MgGeP2 (I-42d), Ge on Mg's site by r2SCAN with HSE06 band edges -> zero-phonon line for electron capture in charge state +2 1.08 eV, structural relaxation energy after a defect of charge +2 captures an electron 0.28 eV, mean phonon energy of the q → q − 1 electron-capture transition with q = +2 28 meV, lower bound on the Huang–Rhys factor S for electron capture in charge state +2 10.0, classical energy barrier to non-radiative electron capture by the defect in charge state +2 0.58 eV, free-to-bound emission peak (radiative electron capture, initial q = +2) 0.80 eV
α-AgI3O8, Ag vacancy, Wyckoff position 2a (0, 0, 0) by r2SCAN with HSE06 band edges (remark: further charges may be stable) -> zero-phonon line for electron capture in charge state 0 2.79 eV, structural relaxation energy after a defect of charge 0 captures an electron 0.66 eV, mean phonon energy of the q → q − 1 electron-capture transition with q = 0 48 meV, classical energy barrier to non-radiative electron capture by the defect in charge state 0 1.73 eV, free-to-bound emission peak (radiative electron capture, initial q = 0) 2.13 eV, PL FWHM (300 K, electron capture, initial charge 0) 0.49 eV
Cs2NaErCl6 (Fm-3m), O on Cl's site by r2SCAN+rVV10 with HSE06 band edges -> zero-phonon line for electron capture in charge state 0 4.34 eV, structural relaxation energy after a defect of charge 0 captures an electron 1.47 eV, mean phonon energy of the q → q − 1 electron-capture transition with q = 0 32 meV, lower bound on the Huang–Rhys factor S for electron capture in charge state 0 45.8, classical energy barrier to non-radiative electron capture by the defect in charge state 0 1.39 eV, free-to-bound emission peak (radiative electron capture, initial q = 0) 2.86 eV
Hf1 S3 Sn1 (Pnma), Hf interstitial by r2SCAN+rVV10 with HSE06 band edges (remark: further charges may be stable) -> zero-phonon line for electron capture in charge state +4 0.85 eV, structural relaxation energy after a defect of charge +4 captures an electron 0.28 eV, mean phonon energy of the q → q − 1 electron-capture transition with q = +4 22 meV, lower bound on the Huang–Rhys factor S for electron capture in charge state +4 12.6, classical energy barrier to non-radiative electron capture by the defect in charge state +4 0.29 eV, free-to-bound emission peak (radiative electron capture, initial q = +4) 0.57 eV
Co1 S3 Sb1 (Pnma), Co vacancy by r2SCAN with HSE06 band edges (remark: further charges may be stable) -> zero-phonon line for electron capture in charge state 0 0.70 eV, structural relaxation energy after a defect of charge 0 captures an electron 0.28 eV, mean phonon energy of the q → q − 1 electron-capture transition with q = 0 28 meV, lower bound on the Huang–Rhys factor S for electron capture in charge state 0 10.0, classical energy barrier to non-radiative electron capture by the defect in charge state 0 0.16 eV, free-to-bound emission peak (radiative electron capture, initial q = 0) 0.42 eV
β-tantalum oxynitride (P2_1/c), N-on-O antisite defect by r2SCAN with HSE06 band edges (remark: further charges may be stable) -> zero-phonon line for electron capture in charge state 0 2.18 eV, structural relaxation energy after a defect of charge 0 captures an electron 0.61 eV, mean phonon energy of the q → q − 1 electron-capture transition with q = 0 53 meV, lower bound on the Huang–Rhys factor S for electron capture in charge state 0 11.5, classical energy barrier to non-radiative electron capture by the defect in charge state 0 1.01 eV, free-to-bound emission peak (radiative electron capture, initial q = 0) 1.57 eV
HfOS (hafnium oxysulfide) (P2_13), S-on-O antisite defect by r2SCAN with HSE06 band edges (remark: further charges may be stable) -> zero-phonon line for electron capture in charge state +1 3.17 eV, structural relaxation energy after a defect of charge +1 captures an electron 0.41 eV, mean phonon energy of the q → q − 1 electron-capture transition with q = +1 34 meV, free-to-bound emission peak (radiative electron capture, initial q = +1) 2.76 eV
Zr3SiO8 (I-42m), interstitial Zr by r2SCAN with HSE06 band edges (remark: further charges may be stable) -> ZPL position for hole capture by a center of charge +2 3.05 eV, relaxation energy E_rel (hole capture, initial charge +2) 0.61 eV, mean phonon energy of the q → q + 1 hole-capture transition with q = +2 73 meV, Huang–Rhys factor S (lower bound, hole capture, q = +2) 8.4, classical activation energy for non-radiative capture of a hole by the defect with charge +2 2.42 eV, luminescence band maximum for radiative capture of a hole by the defect with charge +2 2.43 eV
wolframite-type ScTaO4 (P2/c), Mg on Sc's site by DD-RSH-CAM -> zero-phonon line for electron capture in charge state 0 5.24 eV, structural relaxation energy after a defect of charge 0 captures an electron 1.72 eV, mean phonon energy of the q → q − 1 electron-capture transition with q = 0 54 meV, lower bound on the Huang–Rhys factor S for electron capture in charge state 0 31.8, classical energy barrier to non-radiative electron capture by the defect in charge state 0 1.79 eV, free-to-bound emission peak (radiative electron capture, initial q = 0) 3.51 eV
Ag1 La3 S7 Si1 (P6_3), Si vacancy by r2SCAN with HSE06 band edges (remark: further charges may be stable) -> zero-phonon line for electron capture in charge state +1 1.62 eV, structural relaxation energy after a defect of charge +1 captures an electron 0.67 eV, mean phonon energy of the q → q − 1 electron-capture transition with q = +1 23 meV, lower bound on the Huang–Rhys factor S for electron capture in charge state +1 28.9, classical energy barrier to non-radiative electron capture by the defect in charge state +1 0.34 eV, free-to-bound emission peak (radiative electron capture, initial q = +1) 0.95 eV
molybdenite (molybdenum disulfide) (P6_3/mmc), Hf dopant on a Mo site by hybrid DFT (HSE06) -> ZPL position for hole capture by a center of charge -2 0.79 eV, relaxation energy E_rel (hole capture, initial charge -2) 0.02 eV, luminescence band maximum for radiative capture of a hole by the defect with charge -2 0.77 eV, FWHM at 300 K of the luminescence from hole capture by a centre of charge -2 0.07 eV
Bi1 Ge1 Te3 (P-31m), Br dopant on a Te site by r2SCAN+rVV10 with HSE06 band edges -> zero-phonon line for electron capture in charge state 0 0.54 eV, structural relaxation energy after a defect of charge 0 captures an electron 0.50 eV, mean phonon energy of the q → q − 1 electron-capture transition with q = 0 12 meV, lower bound on the Huang–Rhys factor S for electron capture in charge state 0 41.2, classical energy barrier to non-radiative electron capture by the defect in charge state 0 0.00 eV
Cd2 Te3 Zn1 (Cc), Te-on-Zn antisite defect by r2SCAN+rVV10 with HSE06 band edges -> zero-phonon line for electron capture in charge state +1 1.21 eV, structural relaxation energy after a defect of charge +1 captures an electron 0.35 eV, mean phonon energy of the q → q − 1 electron-capture transition with q = +1 14 meV, classical energy barrier to non-radiative electron capture by the defect in charge state +1 0.51 eV, free-to-bound emission peak (radiative electron capture, initial q = +1) 0.85 eV, PL FWHM (300 K, electron capture, initial charge +1) 0.32 eV
cubic strontium titanate (Pm-3m), Ti-on-Sr antisite defect by hybrid DFT (HSE06) (remark: further charges may be stable; The perfect crystal gains by a distortion that a defect or a carrier set off in another calculation, so it is probably unstable at 0 K, and these numbers are for the undistorted form) -> ZPL position for hole capture by a center of charge +1 2.64 eV, relaxation energy E_rel (hole capture, initial charge +1) 1.15 eV, mean phonon energy of the q → q + 1 hole-capture transition with q = +1 67 meV, Huang–Rhys factor S (lower bound, hole capture, q = +1) 17.3, classical activation energy for non-radiative capture of a hole by the defect with charge +1 0.48 eV, luminescence band maximum for radiative capture of a hole by the defect with charge +1 1.48 eV
zinc-blende gallium nitride (F-43m), P dopant on a N site by r2SCAN with HSE06 band edges -> zero-phonon line for electron capture in charge state +1 2.34 eV, structural relaxation energy after a defect of charge +1 captures an electron 0.28 eV, mean phonon energy of the q → q − 1 electron-capture transition with q = +1 61 meV, lower bound on the Huang–Rhys factor S for electron capture in charge state +1 4.6, classical energy barrier to non-radiative electron capture by the defect in charge state +1 3.71 eV, free-to-bound emission peak (radiative electron capture, initial q = +1) 2.05 eV
Cl1 In1 S4 Sb2 (C2/m), Mn dopant on an In site by r2SCAN+rVV10 with HSE06 band edges -> zero-phonon line for electron capture in charge state 0 1.27 eV
cubic indium oxide, Se dopant on an O site by r2SCAN with HSE06 band edges (remark: further charges may be stable) -> ZPL position for hole capture by a center of charge 0 1.47 eV, relaxation energy E_rel (hole capture, initial charge 0) 0.70 eV, mean phonon energy of the q → q + 1 hole-capture transition with q = 0 37 meV, Huang–Rhys factor S (lower bound, hole capture, q = 0) 18.8, classical activation energy for non-radiative capture of a hole by the defect with charge 0 0.21 eV, luminescence band maximum for radiative capture of a hole by the defect with charge 0 0.77 eV
ZnSe2O5 (Pbcn), interstitial Zn by r2SCAN with HSE06 band edges (remark: further charges may be stable) -> zero-phonon line for electron capture in charge state +2 2.27 eV, classical energy barrier to non-radiative electron capture by the defect in charge state +2 0.08 eV
Pt2 Se3 Tl1 (P-3m1), N dopant on a Se site by r2SCAN with HSE06 band edges -> ZPL position for hole capture by a center of charge -1 0.79 eV, relaxation energy E_rel (hole capture, initial charge -1) 0.20 eV, mean phonon energy of the q → q + 1 hole-capture transition with q = -1 42 meV, Huang–Rhys factor S (lower bound, hole capture, q = -1) 4.8, classical activation energy for non-radiative capture of a hole by the defect with charge -1 0.44 eV, luminescence band maximum for radiative capture of a hole by the defect with charge -1 0.59 eV
Mg2NF (I41/amd), interstitial Mg by r2SCAN with HSE06 band edges (remark: further charges may be stable) -> ZPL position for hole capture by a center of charge 0 3.23 eV, relaxation energy E_rel (hole capture, initial charge 0) 0.83 eV, mean phonon energy of the q → q + 1 hole-capture transition with q = 0 59 meV, Huang–Rhys factor S (lower bound, hole capture, q = 0) 14.0, classical activation energy for non-radiative capture of a hole by the defect with charge 0 1.74 eV, luminescence band maximum for radiative capture of a hole by the defect with charge 0 2.40 eV
YIrF6 (R-3), O on F's site by r2SCAN with HSE06 band edges (remark: further charges may be stable) -> ZPL position for hole capture by a center of charge -1 2.28 eV, relaxation energy E_rel (hole capture, initial charge -1) 0.94 eV, classical activation energy for non-radiative capture of a hole by the defect with charge -1 0.48 eV, luminescence band maximum for radiative capture of a hole by the defect with charge -1 1.34 eV
kyanite (Al2SiO5) (P-1), P on Si's site, site 2i at 0.21 0.7 0.07 by r2SCAN with HSE06 band edges -> ZPL position for hole capture by a center of charge -1 5.73 eV, relaxation energy E_rel (hole capture, initial charge -1) 3.15 eV, mean phonon energy of the q → q + 1 hole-capture transition with q = -1 52 meV, Huang–Rhys factor S (lower bound, hole capture, q = -1) 60.5, classical activation energy for non-radiative capture of a hole by the defect with charge -1 0.53 eV, luminescence band maximum for radiative capture of a hole by the defect with charge -1 2.58 eV
chalcopyrite Ga0.5Al0.5N, N vacancy by r2SCAN with HSE06 band edges -> ZPL position for hole capture by a center of charge 0 3.48 eV, relaxation energy E_rel (hole capture, initial charge 0) 0.73 eV, mean phonon energy of the q → q + 1 hole-capture transition with q = 0 59 meV, Huang–Rhys factor S (lower bound, hole capture, q = 0) 12.4, classical activation energy for non-radiative capture of a hole by the defect with charge 0 2.56 eV, luminescence band maximum for radiative capture of a hole by the defect with charge 0 2.74 eV
MgSiP2 (magnesium silicon phosphide) (Pna2_1), As dopant on a Si site by r2SCAN with HSE06 band edges -> ZPL position for hole capture by a center of charge 0 1.49 eV, relaxation energy E_rel (hole capture, initial charge 0) 0.21 eV, mean phonon energy of the q → q + 1 hole-capture transition with q = 0 42 meV, Huang–Rhys factor S (lower bound, hole capture, q = 0) 5.0, classical activation energy for non-radiative capture of a hole by the defect with charge 0 1.95 eV, luminescence band maximum for radiative capture of a hole by the defect with charge 0 1.28 eV
Mg2InSbN4 (Pmn21), Mg on In's site by r2SCAN with HSE06 band edges -> zero-phonon line for electron capture in charge state 0 1.68 eV, structural relaxation energy after a defect of charge 0 captures an electron 0.40 eV, mean phonon energy of the q → q − 1 electron-capture transition with q = 0 56 meV, lower bound on the Huang–Rhys factor S for electron capture in charge state 0 7.3, classical energy barrier to non-radiative electron capture by the defect in charge state 0 1.01 eV, free-to-bound emission peak (radiative electron capture, initial q = 0) 1.28 eV
ordered CdTe0.5Se0.5 (P-4m2), Te-on-Cd antisite defect by r2SCAN+rVV10 with HSE06 band edges (remark: further charges may be stable) -> zero-phonon line for electron capture in charge state +1 0.86 eV, structural relaxation energy after a defect of charge +1 captures an electron 0.55 eV, mean phonon energy of the q → q − 1 electron-capture transition with q = +1 13 meV, classical energy barrier to non-radiative electron capture by the defect in charge state +1 0.04 eV
Al1 B3 Ba3 O9 (R-3), Nd dopant on a Ba site by r2SCAN with HSE06 band edges -> ZPL position for hole capture by a center of charge 0 5.12 eV, relaxation energy E_rel (hole capture, initial charge 0) 1.41 eV, mean phonon energy of the q → q + 1 hole-capture transition with q = 0 77 meV, Huang–Rhys factor S (lower bound, hole capture, q = 0) 18.2, classical activation energy for non-radiative capture of a hole by the defect with charge 0 2.45 eV, luminescence band maximum for radiative capture of a hole by the defect with charge 0 3.71 eV
alpha-neodymium metaborate, Zr dopant on a Nd site by r2SCAN with HSE06 band edges -> ZPL position for hole capture by a center of charge 0 4.71 eV, relaxation energy E_rel (hole capture, initial charge 0) 1.05 eV, mean phonon energy of the q → q + 1 hole-capture transition with q = 0 88 meV, Huang–Rhys factor S (lower bound, hole capture, q = 0) 11.9, classical activation energy for non-radiative capture of a hole by the defect with charge 0 3.20 eV, luminescence band maximum for radiative capture of a hole by the defect with charge 0 3.66 eV
Bi1 In2 Se4 (P4/nnc), interstitial H atom by r2SCAN+rVV10 with HSE06 band edges -> ZPL position for hole capture by a center of charge 0 1.25 eV, relaxation energy E_rel (hole capture, initial charge 0) 0.67 eV, luminescence band maximum for radiative capture of a hole by the defect with charge 0 0.58 eV, FWHM at 300 K of the luminescence from hole capture by a centre of charge 0 0.45 eV
La3CuSiS7 (P63), Mg on La's site by r2SCAN with HSE06 band edges (remark: further charges may be stable) -> zero-phonon line for electron capture in charge state 0 2.06 eV, structural relaxation energy after a defect of charge 0 captures an electron 0.37 eV, mean phonon energy of the q → q − 1 electron-capture transition with q = 0 23 meV, lower bound on the Huang–Rhys factor S for electron capture in charge state 0 15.7, classical energy barrier to non-radiative electron capture by the defect in charge state 0 1.94 eV, free-to-bound emission peak (radiative electron capture, initial q = 0) 1.69 eV
bixbyite dysprosium oxide, interstitial Fe atom by hybrid DFT (HSE06) -> ZPL position for hole capture by a center of charge +1 3.08 eV, relaxation energy E_rel (hole capture, initial charge +1) 1.13 eV, mean phonon energy of the q → q + 1 hole-capture transition with q = +1 52 meV, Huang–Rhys factor S (lower bound, hole capture, q = +1) 21.9, classical activation energy for non-radiative capture of a hole by the defect with charge +1 0.84 eV, luminescence band maximum for radiative capture of a hole by the defect with charge +1 1.95 eV
Mg2CdSe3 (Cc), Cd vacancy by r2SCAN+rVV10 with HSE06 band edges -> zero-phonon line for electron capture in charge state -1 1.07 eV, structural relaxation energy after a defect of charge -1 captures an electron 0.53 eV, mean phonon energy of the q → q − 1 electron-capture transition with q = -1 24 meV, lower bound on the Huang–Rhys factor S for electron capture in charge state -1 21.9, classical energy barrier to non-radiative electron capture by the defect in charge state -1 0.14 eV, free-to-bound emission peak (radiative electron capture, initial q = -1) 0.54 eV